r2SCAN meta-GGA run on CaMnGe [P4/nmm] finished: total spin moment = 0.00 μB per formula unit
r2SCAN+rVV10 run on β-lead orthophosphate finished: total spin moment = 0.00 μB per formula unit
DFT (PBEsol) run on Heusler Co2MnSb [#225] finished: total spin moment = 5.91 μB per formula unit
r2SCAN meta-GGA run on MgGeTeO6 [#163] finished: total spin moment = 0.00 μB per formula unit
DFT (PBEsol) run on D03 Fe3Ga [#225] finished: total spin moment = 6.20 μB per formula unit
DFT (PBE) run on ellisite (Tl3AsS3) finished: total spin moment = 0.00 μB per formula unit
DFT (PBE) run on Si9H [#164] finished: total spin moment = 0.00 μB per formula unit
r2SCAN meta-GGA run on AgSn4 [#68] finished: total spin moment = 0.00 μB per formula unit
r2SCAN meta-GGA run on ilmenite-type ZnMnO3 finished: total spin moment = 3.0 μB per formula unit
r2SCAN+U run on Cs2CoO3 [#64] finished: total spin moment = 0.00 μB per formula unit
PBE+U run on BiMnO3 [C2/c] finished: total spin moment = 4.0 μB per formula unit
r2SCAN+rVV10 run on Ti2Ni3Bi3 [#123] (remark: the magnetic order is undecided) finished: total spin moment = 0.00 μB per formula unit
HSE06 hybrid DFT run on BaAu2O4 [Cmmm] finished: total spin moment = 0.00 μB per formula unit
r2SCAN meta-GGA run on Ti6IrPt6Ge2As5 [#1] finished: total spin moment = 0.00 μB per formula unit
r2SCAN+rVV10 run on HfZr2N4 [#62] finished: total spin moment = 0.00 μB per formula unit
DFT (PBEsol) run on La2MoN2O2 [#187] (remark: another spin order may be lower) finished: total spin moment = 0.95 μB per formula unit
r2SCAN meta-GGA run on LiYb(CN2)2 [Pbcn] finished: total spin moment = 1.00 μB per formula unit
r2SCAN+D4 run on (SeCl3)(SO3Cl) [#147] finished: total spin moment = 0.00 μB per formula unit
r2SCAN+rVV10 run on Na2Cu2NpTe4 [#2] finished: total spin moment = 0.00 μB per formula unit
r2SCAN meta-GGA run on K2Na2F5 [#12] finished: total spin moment = 1.00 μB per formula unit
r2SCAN+U+rVV10 run on KCr2Cl6 [#162] finished: total spin moment = 7.00 μB per formula unit
TM run on NbCr2Se5S [Cm] (remark: another spin order may be lower) finished: total spin moment = 5.13 μB per formula unit
r2SCAN meta-GGA run on CrTiH5 [#71] (remark: another spin order may be lower) finished: total spin moment = 2.9 μB per formula unit
r2SCAN meta-GGA run on Pr2MgNi2 [#127] (remark: 4f moments left out) finished: total spin moment = 0.00 μB per formula unit